Calculated properties

Compound  Symmetry  Functional  Real part of the dielectric function at 633 nm  Imaginary permittivity ε″ at 633 nm
RuMo<sub>3</sub>V<sub>4</sub>  P4/mmm  r²SCAN  -0.45  32
Sr2Pt4In3Ga  P-4m2  r²SCAN  -10  14
InPtBa  P2<sub>1</sub>3  r²SCAN  5.5  12
La3Pd2Au3  Cmcm  r²SCAN  -3.3  14
SnPd<sub>6</sub>Ti  P4/mmm  r²SCAN  3.8  42
Ba3Ni3Ga8  Immm  r²SCAN  -2.0  20
GaZn<sub>8</sub>Au<sub>6</sub>  R-3  r²SCAN  -10  24
In<sub>3</sub>Au<sub>4</sub>Sb<sub>3</sub>  P3m1  r²SCAN  -17  25
Cr<sub>5</sub>W  Cmmm  r²SCAN  22  34
Ir<sub>5</sub>Nb<sub>4</sub>Zr  P4/mmm  r²SCAN  15  24
Au<sub>2</sub>Y<sub>6</sub>TeSe<sub>3</sub>  C2/m  r2SCAN+rVV10  0.27  9.0
RuNi<sub>2</sub>Hf<sub>3</sub>  P4/mmm  r²SCAN  0.20  14
Ga<sub>6</sub>Mg<sub>2</sub>Ca  P6/mmm  r²SCAN  -1.2  31
Pd<sub>5</sub>Mg<sub>2</sub>Sb  Pbam  r²SCAN  -7.6  20
LaYRuCu  F-43m  r²SCAN  -1.1  20
InSc<sub>2</sub>Si  Amm2  r²SCAN  7.6  15
IrSrGe<sub>3</sub>  I4mm  r²SCAN  -8.5  14
ScPdSrSe<sub>3</sub>  Cmcm  r²SCAN  9.5  4.2
CrLaAsO  P4/nmm  r²SCAN  7.4  4.9
Zn<sub>2</sub>Pd<sub>4</sub>Ba<sub>3</sub>  C2/m  r²SCAN  -0.91  12
InAl  P21/m  r²SCAN  -51  21
Ga<sub>5</sub>IrY  P4/mmm  r²SCAN  0.80  22
Sc2CS  P63/mmc  r²SCAN  13  8.6
Co<sub>2</sub>Ge  P4/nmm  r²SCAN  -7.0  21